Simulation summary

1. Cs4Zr6SbTe11 in Pm: r2SCAN total magnetic moment per formula unit 0.00 μB